First-principles data

Pd4Ca3Sb2 (C2/m, no. 12) was studied in DFT (r2SCAN), where its partial DOS of Ca 3d states at EF per eV and Ca atom equals 0.13, its partial DOS of Pd 4d states at EF per eV and Pd atom equals 0.15, its partial DOS of Sb 5s states at EF per eV and Sb atom equals 0.011 and its partial DOS of Sb 5p states at EF per eV and Sb atom equals 0.31.
Within GAM, a neutral vacant Sn site (site 2 of 3) in SnNiAuIn (P3m1, no. 156) (36-atom cell) is found to have a density of states N(E) averaged over approximately EF ± 0.4 eV of 0.454 states/eV per atom.
Hf2TiN3 (I4/mmm) was studied in Eliashberg theory (on r²SCAN's linear response, with PBEsol's spin-orbit correction), where its r2SCAN electronic specific heat coefficient γ, including any spin-orbit correction equals 9.83 mJ/(mol K²), its r2SCAN superconducting critical temperature from the anisotropic Eliashberg equations with any spin–orbit coupling (SOC) correction applied equals 17.4 K, its λe-ph equals 1.05, its isotropic Eliashberg Tc (r2SCAN, SOC-corrected where applicable) equals 13.5 K, its r2SCAN Fermi-surface spread of the superconducting gap Δk, including any spin-orbit correction equals 107 % and its London magnetic penetration depth of the defect-free crystal (r2SCAN plus any SOC correction) equals 41 nm.
Within DFT (r2SCAN), OsVTa6 (I4/mmm, no. 139) is found to have a mean Bader effective charge QB of Ta of 0.26 e, a mean Bader effective charge QB of V of 0.49 e and a mean Bader effective charge QB of Os of -2.03 e.
A neutral Co vacancy in L10 CoPt (P4/mmm) was studied in DFT (r2SCAN), where its change in total cell magnetization due to one vacancy equals -1.92 Bohr magnetons.
Within DFT (r2SCAN), Rb2Na(O2)4 (C2/m) is found to have a D_calc of 2.83 g/cc.
IrRh4Ni5 (C2/m, no. 12) was studied in DFT (r2SCAN), where its partial DOS of Ni 3d states at EF per eV and Ni atom equals 0.94, its partial DOS of Rh 4d states at EF per eV and Rh atom equals 1.01 and its partial DOS of Ir 5d states at EF per eV and Ir atom equals 1.02.
Ir6Rh5V (Immm, no. 71) was studied in DFT (r2SCAN), where its absorptive part of the interband relative permittivity at 0.5 eV equals 278, its absorptive part of the interband relative permittivity at 0.75 eV equals 126, its absorptive part of the interband relative permittivity at 1 eV equals 83, its absorptive part of the interband relative permittivity at 1.25 eV equals 60, its absorptive part of the interband relative permittivity at 1.5 eV equals 52 and its absorptive part of the interband relative permittivity at 2 eV equals 40.
Within r²SCAN+rVV10 with HSE06 band edges, P63/mmc InSe(0001) on Pnma TcP3(100) is found to have a valence band offset Ev(film) − Ev(substrate) of -0.20 eV and a conduction band offset Ec(film) − Ec(substrate) of -0.03 eV.
Within DFT (r2SCAN), Sr4AlNbO8 (P21/c) (remark: without LO-TO splitting) is found to have a top zone-centre optical mode of 815 cm⁻¹.
Within DFT (r2SCAN), Ta2LaO5N (Pc, no. 7) is found to have an average electron effective mass of 1.20 mₑ.
TlRbFr2Br6 (Fm-3m, no. 225) was studied in r²SCAN+rVV10, where its energy above the convex hull equals 40 meV/atom, its D_calc equals 4.92 g/cc and its formation energy with SOC equals -1.435 eV/atom.
Within DFT (r2SCAN), HoAg2In (Fm-3m) is found to have a second-order elastic constant C11 of 105 GPa, a second-order elastic constant C12 of 80.8 GPa and a second-order elastic constant C44 of 49.1 GPa.
Within r²SCAN+rVV10, Bi2AgO3F (P21/m, no. 11) is found to have an energy above the convex hull of 50 meV/atom, a cohesive energy Ec of 3.86 eV/atom, a D_calc of 8.77 g/cc and a formation energy with SOC of -1.205 eV/atom.
Within DFT (r2SCAN), C 1s in 15R-silicon carbide (R3m, no. 160) (reference: graphite, in space group 194) is found to have a binding energy below the valence band edge of 281.57 eV, a ΔBE of -2.83 eV, an initial-state contribution to the core-level shift of -2.67 eV and a core-hole screening contribution to the binding energy shift of -0.16 eV.
Positive charge carriers (holes) in MoZnTeO6 (P21212, no. 18) was studied in r²SCAN with spin–orbit coupling, where its Seebeck coefficient at 300 K and a carrier concentration of 1e+18 cm⁻³ equals 783 μV/K, its Seebeck coefficient at 300 K and a carrier concentration of 1e+19 cm⁻³ equals 584 μV/K, its Seebeck coefficient at 300 K and a carrier concentration of 1e+20 cm⁻³ equals 387 μV/K and its Seebeck coefficient at 300 K and a carrier concentration of 1e+21 cm⁻³ equals 193 μV/K.